rhombohedral Sc4SSeTe4 (space group R3m) by r²SCAN+rVV10 -> D_calc 4.881 g/cm^3, average nearest-neighbor distance 2.793 Å, lattice constant a 3.994 Å, c-axis lattice parameter 59.20 Å, mean distance between the scandium site and the 6 closest atoms 2.840 Å
orthorhombic AuKRbP (space group Ama2) by PET-OMat-S (machine-learned potential) -> Γ-point frequency of the computational cell's topmost phonon branch 291.0 cm-1
CoPd3 (space group Pm-3m) by PBEsol+DMFT -> largest screened d-shell local moment in the paramagnetic phase 1.908 μB, highest instantaneous on-site magnetic moment of the d electrons 1.988 μB
tetragonal InZn3Ti4 (space group P4/mmm) by r2SCAN -> Ti 3d projected DOS at the Fermi level (states/eV per Ti atom) 0.55, Zn 3d projected DOS at the Fermi level (states/eV per Zn atom) 0.011, In 5s projected DOS at the Fermi level (states/eV per In atom) 0.006, In 5p projected DOS at the Fermi level (states/eV per In atom) 0.16
trigonal Bi2Ca2Se5 (space group P-3m1), at T = 600 K by r²SCAN+rVV10 -> a-axis lattice thermal conductivity 1.6 W m⁻¹ K⁻¹, phonon thermal conductivity along b 1.6 W m⁻¹ K⁻¹
tetragonal CrNb4Si3 (space group I4/mcm), (001)-oriented surface, spin polarization neglected by PBEsol -> surface formation energy 2.59 J m-2
monoclinic Al9CuNiPt4 (space group Cm), neutral vacancy on the aluminum sublattice (site 8 of 9), 45-atom supercell by r2SCAN -> mean density of states in a window of roughly ±0.4 eV centred on EF 0.425 states/eV per atom
Ti4Zn2N (space group Fd-3m) by r2SCAN -> C11 273 GPa, C12 97.2 GPa, C44 62.4 GPa
monoclinic ZnAsF5 (space group C2/c) by r2SCAN -> energy above the convex hull 96 meV per atom, cohesive energy Ec 3.56 eV per atom, D_calc 4.20 g/cm^3
monoclinic Rh2LiNa2KO6 (space group C2/m) by r2SCAN -> energy separation to the next valence band of the same spin 0.25 eV
orthorhombic ordered TaGa0.5Al0.5 (space group Cmcm) by r2SCAN -> E_f -0.28 eV per atom
a-Fe66B12P22 by r2SCAN (remark: a learned potential made the glass) -> harmonic specific heat at 100 K 0.245 J g⁻¹ K⁻¹, harmonic specific heat at 150 K 0.348 J g⁻¹ K⁻¹, harmonic specific heat at 200 K 0.411 J g⁻¹ K⁻¹, harmonic specific heat at 250 K 0.451 J g⁻¹ K⁻¹, harmonic specific heat at 300 K 0.477 J g⁻¹ K⁻¹, harmonic specific heat at 400 K 0.507 J g⁻¹ K⁻¹
cubic Ni7Ge (space group Fm-3m) by r2SCAN -> bulk elastic modulus 209 GPa
rhombohedral Pd4Mo (space group R-3m) by EAM (force field) -> Hill shear modulus 35.51 GPa, polycrystalline Young's modulus (Hill) 98.86 GPa, stiffness matrix element C11 214.2 GPa, stiffness matrix element C12 124.2 GPa, stiffness matrix element C13 112.6 GPa, stiffness matrix element C33 244.3 GPa
tetragonal Ga2La4O (space group I4/mmm) by r²SCAN+rVV10 -> elongation of the equilibrium crystal habit 1, Wulff shape flatness 1.07, relative area of the most exposed facet family in the Wulff construction 26 %, mean surface energy of the equilibrium morphology 0.93 J m-2, ΔEf (5 nm particle) -1.040 eV per atom, Wadell sphericity of the Wulff polyhedron 0.96
orthorhombic Ir2CaB2 (space group Fddd), hole transport by r²SCAN + SOC (remark: The undoped crystal's own electrons and holes change the coefficient by 10 μV/K or more up to 10²¹ per cm³ at 300 K, up to 10²¹ at 600 K and up to 10²¹ at 900 K, and the second set's often at heavier doping and lower temperature too. Those values hang on the overlap, and on giving electrons and holes the same relaxation time. r2SCAN can close a real gap. HSE06 gives these bands no gap) -> Seebeck coefficient at 600 K and a carrier concentration of 1e+18 cm⁻³ 23 uV/K, Seebeck coefficient at 600 K and a carrier concentration of 1e+19 cm⁻³ 23 uV/K, Seebeck coefficient at 600 K and a carrier concentration of 1e+20 cm⁻³ 24 uV/K, Seebeck coefficient at 600 K and a carrier concentration of 1e+21 cm⁻³ 29 uV/K
trigonal Sb5AlN3P3 (space group P3m1) by LAK (remark: doubtful: the gap is so narrow that the bands may be inverted) -> harmonic average of the effective mass of holes over crystal directions 0.768 m₀
melt-quenched amorphous 75PbO-25Ga2O3 (mol%) by r²SCAN+rVV10 (remark: a learned potential made the glass) -> mean Born charge of Ga 2.85 e, mean Born charge of O -2.33 e, mean Born charge of Pb 2.75 e
VMnCoIr (space group Pmmm) by r2SCAN -> magnitude of the V spin magnetic moment with spin-orbit coupling 0.47 μB, magnitude of the Mn spin magnetic moment with spin-orbit coupling 3.53 μB, magnitude of the Co spin magnetic moment with spin-orbit coupling 1.68 μB, magnitude of the Ir spin magnetic moment with spin-orbit coupling 0.23 μB, total spin magnetization with SOC 5.82 μB per formula unit
La2HgO4 (space group C2/m) by r2SCAN -> electron effective mass along a direction 16° from [100] 0.87 m₀, electron effective mass along b 1.4 m₀, effective electron mass at 16° to the ab-plane normal 3.5 m₀
monoclinic SnPd6Mn5 (space group P2/m) by r2SCAN -> largest on-site spin moment (sphere-integrated) 4.17 μB
silicon, substitutional selenium by HSE06 -> (+2/+1) defect level above the top of the valence band 0.54 eV, (+2/+1) defect level below the bottom of the conduction band 0.61 eV, (+1/0) defect level above the top of the valence band 0.90 eV, (+1/0) defect level below the bottom of the conduction band 0.24 eV [observed: Si (Fd-3m): defect level below the conduction band 0.3 eV (for Se, double donor, D0 to D+, DLTS), defect level below the conduction band 0.3 eV (for Se, donor, neutral substitutional Se (B-center), DLTS), defect level below the conduction band 306.7 meV (for Se, donor, optical ionisation energy)]
orthorhombic NiZrSi (space group Pnma) by PET-OMAD-S (machine-learned potential) (remark: without LO-TO splitting) -> highest Γ-point phonon frequency 401 cm-1
orthorhombic Ga3NiBa (space group Cmcm) by r2SCAN -> average QTAIM atomic volume of Ba 25.0 Å3, average QTAIM atomic volume of Ni 17.9 Å3, average QTAIM atomic volume of Ga 20.5 Å3
PrZr3F15 (space group R3m) by r2SCAN -> per-atom electron population of the occupied Pr(5d) states 0.9, occupied Pr 5d band centre relative to the VBM -2.86 eV, per-atom electron population of the occupied Zr(4d) states 1.4, occupied Zr 4d band centre relative to the VBM -2.94 eV, per-atom electron population of the occupied F(2p) states 5.5, occupied F 2p band centre relative to the VBM -1.77 eV
orthorhombic PtBaGe (space group Pnma) by r2SCAN -> optical absorption per unit volume of a small spherical particle in water between 400 and 700 nm 23 μm²/μm³, optical absorption per unit volume of a small spherical particle in water between 700 and 1350 nm 5.2 μm²/μm³
monoclinic AlIn3N2Sb2 (space group Pm) by HSE12s -> mean density of states in a window of roughly ±0.4 eV centred on EF 0.206 states/eV per atom
cubic YLa6Te8 (space group Fm-3m) by r²SCAN+rVV10 -> interband ε2 at 0.5 eV 7.7, interband ε2 at 0.75 eV 5.9, interband ε2 at 1 eV 2.1, interband ε2 at 1.25 eV 1.6, interband ε2 at 1.5 eV 2.4, interband ε2 at 2 eV 2.7
orthorhombic magnesium selenate (space group Cmcm), vacancy on the oxygen sublattice, 8f lattice site located at 0, 0.24, 0.04 by HSE06 (remark: further charges may be stable) -> (+1/0) defect level above the top of the valence band 0.78 eV, (+1/0) defect level below the bottom of the conduction band 4.56 eV
orthorhombic HgCuCsSiS4 (space group I212121) by HSE06 -> volume per atom 31.4 Å^3/atom
cubic indium monosulfide (space group Fm-3m), (331)-oriented surface by r²SCAN+rVV10 (remark: perhaps lowered by a distortion) -> surface formation energy 0.17 J m-2
monoclinic Sn4TeSe2S (space group P2/m) by r²SCAN+rVV10 -> nearest-neighbour Sn–Se distance 2.95 Å, nearest-neighbour Sn–S distance 2.97 Å, nearest-neighbour Sn–Te distance 3.08 Å